DFT results

SrY2H8 in P4/mmm; r²SCAN; shear modulus (Hill average): 28.96 GPa; Young's modulus (Hill average): 71.03 GPa; elastic constant C11: 89.01 GPa; elastic constant C12: 30.08 GPa; elastic constant C13: 19.59 GPa; elastic constant C33: 75.45 GPa
rhombohedral Al$_4$As$_3$GaN$_2$ in R3m, rhombohedral; PET-OMAD-S (machine-learned potential); shear modulus (Hill average): 31.69 GPa; Young's modulus (Hill average): 84.86 GPa; elastic constant C11: 116.7 GPa; elastic constant C12: 72.71 GPa; elastic constant C13: 55.53 GPa; elastic constant C33: 201.5 GPa
rhombohedral ordered Sc$_{0.5}$In$_{0.5}$N in R$\bar{3}$m, rhombohedral; PET-OMAD-S (machine-learned potential); shear modulus (Hill average): 102.8 GPa; Young's modulus (Hill average): 258.7 GPa; elastic constant C11: 353.4 GPa; elastic constant C12: 110.0 GPa; elastic constant C13: 87.66 GPa; elastic constant C33: 328.9 GPa
Nb6Al2InC3 in Cm; PET-MAD-S 1.6 (machine-learned potential); shear modulus (Hill average): 98.31 GPa; Young's modulus (Hill average): 247.1 GPa; highest zone-centre vibration of the computed cell: 618.4 cm⁻¹; energy of mixing from Nb2InC and Nb2AlC in the R3m structure: 5.503 meV/atom; Poisson's ratio (Hill average): 0.257; longitudinal speed of sound in a polycrystal: 6.525 km/s
LiF (lithium fluoride); PBEsol; shear modulus (Hill average): 53.74 GPa; Young's modulus (Hill average): 130.0 GPa; elastic constant C11: 132.6 GPa; elastic constant C12: 45.49 GPa; elastic constant C44: 61.84 GPa; Poisson's ratio (Hill average): 0.209 [measured: shear modulus 48 GPa (cubic, polycrystal, 293 K, isotropic average from single-crystal data), Young's modulus 112 GPa, C11 114 GPa (single crystal, 298 K, adiabatic), C12 42.4 GPa (single crystal), C44 63.5 GPa (NaCl structure, single crystal, 298 K, adiabatic, ultrasonic), Poisson's ratio 0.225]
double perovskite Ba2MgWO6 in Fm-3m; PBEsol; shear modulus (Hill average): 81.79 GPa; Young's modulus (Hill average): 204.4 GPa; elastic constant C11: 224.4 GPa; elastic constant C12: 91.57 GPa; elastic constant C44: 94.03 GPa
tetragonal SnZnZr$_2$ in I4/mmm, tetragonal; MACE-MPA-0 (machine-learned potential); shear modulus (Hill average): 33.75 GPa; Young's modulus (Hill average): 90.28 GPa; elastic constant C11: 104.3 GPa; elastic constant C12: 82.10 GPa; elastic constant C13: 79.63 GPa; elastic constant C33: 156.5 GPa
RbKCu2C4 in Pmmm, 2 + 2 superlattice; PET-OMat-S (machine-learned potential); shear modulus (Hill average): 13.82 GPa; Young's modulus (Hill average): 36.17 GPa; Poisson's ratio (Hill average): 0.308; longitudinal speed of sound in a polycrystal: 4.413 km/s; transverse speed of sound in a polycrystal: 2.323 km/s; elastic Debye temperature: 267.0 K
monoclinic CdNaO$_2$Rb in C2/c, monoclinic; SevenNet-0 (machine-learned potential); shear modulus (Hill average): 12.69 GPa; Young's modulus (Hill average): 34.54 GPa; Poisson's ratio (Hill average): 0.361; longitudinal speed of sound in a polycrystal: 3.620 km/s; transverse speed of sound in a polycrystal: 1.688 km/s; elastic Debye temperature: 212.6 K
Pd2Pt13 in P-1; EAM (force field); shear modulus (Hill average): 63.46 GPa; Young's modulus (Hill average): 177.2 GPa; Poisson's ratio (Hill average): 0.396; longitudinal speed of sound in a polycrystal: 4.257 km/s; transverse speed of sound in a polycrystal: 1.767 km/s; elastic Debye temperature: 241.5 K
orthorhombic N$_4$NbVZr$_2$ in Pmm2, orthorhombic; PET-OMat-S (machine-learned potential); shear modulus (Hill average): 118.8 GPa; Young's modulus (Hill average): 307.0 GPa; Poisson's ratio (Hill average): 0.292; longitudinal speed of sound in a polycrystal: 7.498 km/s; transverse speed of sound in a polycrystal: 4.066 km/s; elastic Debye temperature: 606.6 K
ZnPtSb in F-43m; PET-MAD-S 1.6 (machine-learned potential); shear modulus (Hill average): 21.63 GPa; Young's modulus (Hill average): 60.53 GPa; elastic constant C11: 120.0 GPa; elastic constant C12: 90.64 GPa; elastic constant C44: 28.02 GPa; Poisson's ratio (Hill average): 0.400
monoclinic AgPdSr$_2$ in P2$_1$/m, monoclinic; MACE-MPA-0 (machine-learned potential); shear modulus (Hill average): 16.41 GPa; Young's modulus (Hill average): 41.88 GPa; Poisson's ratio (Hill average): 0.276; longitudinal speed of sound in a polycrystal: 3.143 km/s; transverse speed of sound in a polycrystal: 1.748 km/s; elastic Debye temperature: 186.3 K
NbRu6Si5 in Cmmm; PET-OMat-S (machine-learned potential); shear modulus (Hill average): 81.42 GPa; Young's modulus (Hill average): 219.4 GPa; Poisson's ratio (Hill average): 0.347; longitudinal speed of sound in a polycrystal: 6.309 km/s; transverse speed of sound in a polycrystal: 3.052 km/s; elastic Debye temperature: 431.1 K
cubic CuPdTlZr in F$\bar{4}$3m, cubic; SevenNet-0 (machine-learned potential); shear modulus (Hill average): 14.45 GPa; Young's modulus (Hill average): 41.87 GPa; elastic constant C11: 137.0 GPa; elastic constant C12: 134.3 GPa; elastic constant C44: 41.87 GPa; Poisson's ratio (Hill average): 0.448
Sc3AlIr4 in Im-3m; PET-OMAD-S (machine-learned potential); shear modulus (Hill average): 84.11 GPa; Young's modulus (Hill average): 218.7 GPa; highest zone-centre vibration of the computed cell: 309.5 cm⁻¹; energy of mixing from ScIr and AlIr in the Pm-3m structure: 7.028 meV/atom; Poisson's ratio (Hill average): 0.300; longitudinal speed of sound in a polycrystal: 4.851 km/s
orthorhombic Ga$_2$S$_2$Se$_2$Sr in Cccm, orthorhombic; SevenNet-l3i5 (machine-learned potential); shear modulus (Hill average): 17.46 GPa; Young's modulus (Hill average): 44.15 GPa; Poisson's ratio (Hill average): 0.265; longitudinal speed of sound in a polycrystal: 3.665 km/s; transverse speed of sound in a polycrystal: 2.074 km/s; elastic Debye temperature: 231.0 K
triclinic Co$_4$Fe$_6$Mn$_3$Ni$_2$ in P$\bar{1}$, triclinic; PET-OMat-S (machine-learned potential); shear modulus (Hill average): 87.82 GPa; Young's modulus (Hill average): 184.0 GPa; highest zone-centre vibration of the computed cell: 272.2 cm⁻¹; energy of mixing from MnFe2Co2 and MnFe2Ni2 in the R-3m structure: 0.954 meV/atom; Poisson's ratio (Hill average): 0.048; longitudinal speed of sound in a polycrystal: 4.595 km/s
tetragonal AgCuGeHgS$_4$ in I$\bar{4}$, tetragonal; PBEsol; shear modulus (Hill average): 22.40 GPa; Young's modulus (Hill average): 60.93 GPa; highest zone-centre vibration of the computed cell: 360.6 cm⁻¹; energy of mixing from Cu2HgGeS4 and Ag2HgGeS4 in the I-42m structure: -0.453 meV/atom; Poisson's ratio (Hill average): 0.360; longitudinal speed of sound in a polycrystal: 4.242 km/s
tetragonal BiO$_2$Sc$_2$ in I4/mmm, tetragonal; SevenNet-0 (machine-learned potential); shear modulus (Hill average): 22.04 GPa; Young's modulus (Hill average): 59.37 GPa; elastic constant C11: 128.2 GPa; elastic constant C12: 94.55 GPa; elastic constant C13: 30.55 GPa; elastic constant C33: 72.32 GPa
orthorhombic PtTi$_2$V in Ama2, orthorhombic; MACE-MPA-0 (machine-learned potential); shear modulus (Hill average): 73.24 GPa; Young's modulus (Hill average): 191.9 GPa; highest zone-centre vibration of the computed cell: 320.4 cm⁻¹; energy of mixing from Ti3Pt and V3Pt in the Pm-3n structure: 4.819 meV/atom; Poisson's ratio (Hill average): 0.310; longitudinal speed of sound in a polycrystal: 5.357 km/s
rhombohedral As$_4$Ga$_4$In$_3$Sb$_3$ in R3m, rhombohedral; PET-OMat-S (machine-learned potential); shear modulus (Hill average): 24.66 GPa; Young's modulus (Hill average): 62.78 GPa; elastic constant C11: 82.76 GPa; elastic constant C12: 28.41 GPa; elastic constant C13: 24.80 GPa; elastic constant C33: 94.09 GPa
BaYCa2Pt in P4/mmm; PBEsol; shear modulus (Hill average): 17.18 GPa; Young's modulus (Hill average): 44.29 GPa; elastic constant C11: 60.53 GPa; elastic constant C12: 18.19 GPa; elastic constant C13: 18.21 GPa; elastic constant C33: 89.25 GPa
TiGe2SiO8 in Cmmm; rigid-ion Morse (force field); shear modulus (Hill average): 151.2 GPa; Young's modulus (Hill average): 382.4 GPa; Poisson's ratio (Hill average): 0.264; longitudinal speed of sound in a polycrystal: 9.577 km/s; transverse speed of sound in a polycrystal: 5.423 km/s; elastic Debye temperature: 850.9 K